r2SCAN+rVV10 run on Ge2Te3 [P-31c] finished: net magnetic moment = 0.00 μB/formula unit
GGA-PBEsol run on S4 V1 Zr1 [I4̄] (remark: another spin order may be lower) finished: net moment = 0.98 μB/formula unit
r²SCAN run on Ca1 N2 W1 [P2₁/m] finished: magnetic moment per formula unit = 0.00 μB
r²SCAN run on Ba15 O19 Ru3 [Pmmm] (remark: the magnetic order is undecided) finished: net moment per formula unit = 6.00 μB
mBEEF run on Mn1 Pt5 [Cmmm] finished: net magnetic moment = 4.82 μB per formula unit
GGA-PBE run on Co4 Cu3 Ni1 [P2] (remark: another spin order may be lower) finished: magnetic moment = 7.23 μB per formula unit
r2SCANh run on Hf1 O4 Sn1 [Cmmm] finished: net moment = 0.00 μB/formula unit
r²SCAN run on ThFe2SiC [Cmcm] finished: magnetic moment = 0.00 μB/formula unit
r2SCAN+U run on Bi2 Fe1 O6 Zn1 [R3] finished: M_tot = 0.00 μB per formula unit
r2SCAN+rVV10 run on In1 Li2 Pd2 [R3̄m] finished: total magnetic moment = 0.00 μB per formula unit
r2SCAN+U run on Ba1 Co1 O4 Pt1 [Pmmn] finished: magnetic moment per formula unit = 0.00 μB
r2SCAN+rVV10 run on O3 Ra1 Th1 [Pm3̄m] finished: net magnetic moment = 0.00 μB/formula unit
LDA run on UCoAs2 [P4/nmm] (remark: doubtful) finished: net moment m per formula unit = 0.07 μB
r2SCAN+rVV10 run on Ac2 Sn1 Te1 [I4₁/amd] finished: total spin moment = 0.00 μB per formula unit
GGA-PBEsol run on Al3 Mn4 Rh8 Si1 [Pm3̄m] (remark: another spin order may be lower) finished: M_tot = 17.20 μB per formula unit
GGA-PBEsol run on VMnAl2B2 [Amm2] (remark: another spin order may be lower) finished: magnetic moment per formula unit = 0.67 μB
r2SCAN+U run on F12 K4 Ni3 [I4/mmm] (remark: the magnetic order is undecided) finished: total magnetic moment = 0.00 μB/formula unit
r²SCAN run on Sc6Hf2N7 [P-3m1] finished: net magnetic moment = 0.00 μB per formula unit
r2SCAN+rVV10 run on BeS [P42/mnm] finished: total magnetic moment = 0.00 μB/formula unit
optB86b-vdW+U run on SmCo2B2 [I4/mmm] (remark: other calculations of this phase find no net moment) finished: magnetic moment per formula unit = 5.93 μB
r2SCAN+U run on Cr2 F6 In1 K1 [I422] finished: magnetic moment per formula unit = 0.00 μB
r2SCAN+U run on Cl6 Hg3 Np1 Se2 [C2/m] finished: net moment m per formula unit = 3.0 μB
r²SCAN run on Ba1 Be1 F5 Rb1 [P3m1] finished: total spin moment = 0.00 μB/formula unit
r²SCAN run on Cs4 Ge1 Si3 [Cc] finished: magnetic moment = 0.00 μB per formula unit